We ran GGA-PBE on AlW6 (space group #69) and found that its volume of the unit cell (Z = 4) is 447.7 Å³ and its volume per atom is 15.99 Å³.
We ran GGA-PBEsol on Pb3Sn2HgS6 (space group #12) and found that its volume of the unit cell (Z = 2) is 581.7 Å³ and its volume per atom is 24.24 Å³.
When 1T-titanium(IV) sulfide is calculated with DFT-LDA, the cell volume V is 51.63 Å³, the number of atoms in the cell is 3 and the volume per atom is 17.21 Å³.
We ran HSE06 hybrid DFT on bismuth(III) selenide (space group #11) and found that its unit-cell volume is 325.1 Å³ and its number of formula units Z is 2.
When Sr4HfPbO8 (space group #10) is calculated with HISS+SOC, the conventional cell volume (Z = 1) is 209.7 Å³.
We ran HSE06 hybrid DFT on Ag2HgSiSeTe3 (space group #8) and found that its conventional cell volume is 484.8 Å³ and its number of formula units Z is 2.
When Ta5Cr3Al2C6 (space group P3m1) is calculated with PET-OMat-S (machine-learned potential), the cell volume is 191.3 Å³ and the number of formula units Z is 1.
When Sr2IrPtN2 (space group Pmmm) is calculated with SCAN+rVV10, the volume of the unit cell (Z = 1) is 110.0 Å³.
When Al2Cu (space group #164) is calculated with PET-OMat-S (machine-learned potential), the unit cell volume is 43.96 Å³ and the number of formula units Z is 1.
When CsO4Br (space group #141) is calculated with HSE06 hybrid DFT, the volume of the unit cell (Z = 4) is 510.1 Å³.
When InAl3P2Sb2 (space group #160) is calculated with GGA-PBEsol, the unit cell volume (hexagonal axes) is 620.1 Å³ and the number of formula units Z is 3.
When Sn2CdS3 (space group #139) is calculated with HSE06 hybrid DFT, the conventional cell volume is 286.3 Å³, the number of formula units Z is 2 and the volume per atom is 23.86 Å³.
We ran HSE06+D3 on PbMgGa2O4(OH)4 (space group #6) and found that its conventional cell volume (Z = 1) is 142.6 Å³.
We ran HSE06+D3(BJ) on Si2Te3S (space group #1) and found that its unit cell volume is 179.0 Å³, its number of formula units Z is 1 and its volume per atom is 29.84 Å³.
We ran r2SCAN meta-GGA on Ti3Cu2Ag (space group #129) and found that its volume of the conventional unit cell (12 atoms) is 183.6 Å³.
We ran r2SCAN meta-GGA on La3Mn2N3P2 (space group #139) and found that its unit cell volume is 314.4 Å³ and its number of formula units Z is 2.
When cuprous aluminate (space group #156) is calculated with GGA-PBE, the unit cell volume (Z = 1) is 45.77 Å³.
We ran r2SCAN meta-GGA on HfSn3S6Se2 (space group #12) and found that its cell volume is 587.7 Å³ and its number of atoms in the cell is 24.
We ran MACE-MPA-0 (machine-learned potential) on MgCuZn2O4 (space group #8) and found that its conventional cell volume (Z = 2) is 196.0 Å³.
We ran PET-OMAD-S (machine-learned potential) on Zr3CN2 (space group #12) and found that its unit cell volume is 290.4 Å³, its number of atoms in the cell is 24 and its volume per atom is 12.10 Å³.
When Li2TaVO6 (space group #146) is calculated with GGA-PBEsol, the unit cell volume (hexagonal axes, 30 atoms) is 297.7 Å³ and the volume per atom is 9.923 Å³.
We ran GGA-PBE on Zr5Bi3Sb (space group #193) and found that its cell volume (Z = 2) is 425.5 Å³ and its volume per atom is 23.64 Å³.
When zircon-type scandium vanadate is calculated with HSE06 hybrid DFT, the cell volume (Z = 4) is 281.4 Å³ and the volume per atom is 11.72 Å³.
We ran rev-vdW-DF2 on arsenic (space group #136) and found that its cell volume (4 atoms) is 89.67 Å³.